Simulation summary

Crystal  Symmetry  Case  observed  Functional  Remark  Result
zinc-blende beryllium selenide  F$\bar{4}$3m, no. 216  +1.5% shear strain between [001] and [110]  unstrained BeSe (zincblende, F-43m): smallest direct gap = 5.5 eV (direct gap at zone centre)  DD-RSH-CAM  -  calculated minimum vertical band gap 5.731 eV
Ac$_{2}$Lu$_{2}$Te$_{5}$S  Cm, no. 8  -1.6% biaxial strain in the (010) plane  -  r2SCAN  -  calculated minimum vertical band gap 1.006 eV
MgZrO3  P4mm  -  -  HSE06  -  calculated minimum vertical band gap 4.208 eV
SrHOBr  P6$_{3}$mc, no. 186  -  -  r2SCAN+D3(BJ)  -  calculated minimum vertical band gap 5.191 eV
Rb$_{2}$PbGeBr$_{6}$  R$\bar{3}$, no. 148  at 3 GPa  -  DD-PBE0  -  calculated minimum vertical band gap 2.112 eV
dry ice (carbon dioxide)  -  at 1.5 GPa  -  DD-RSH-CAM  -  calculated minimum vertical band gap 12.50 eV
Be$_{2}$ZnCdS$_{4}$  Pc, no. 7  -  -  HSEsol  -  calculated minimum vertical band gap 4.085 eV; hole effective mass m$_{h}$* harmonically averaged over directions 0.544 m_e
YbZnSbF  P4/nmm  on the lattice of EuZnSbF  -  HSE06  4f levels left out  calculated minimum vertical band gap 0.866 eV; median photon energy of the optical transitions 4.151 eV
Ra2HgSeO6  Fm-3m  -  -  HISS+SOC  doubtful  calculated minimum vertical band gap 1.319 eV
SrBaZr$_{2}$O$_{6}$  P4/mmm, no. 123  -  -  HSE06@PBE  -  calculated minimum vertical band gap 5.429 eV
BaZrO$_{3}$ (barium zirconate)  I4/mcm, no. 140  -  BaZrO3 (cubic perovskite, Pm-3m): smallest direct gap = 5.3 eV (Γ-Γ)  r2SCAN0  -  calculated minimum vertical band gap 5.870 eV
C4Br4S3  P-1  -  -  r2SCAN+D3(BJ)-ATM  -  calculated minimum vertical band gap 1.625 eV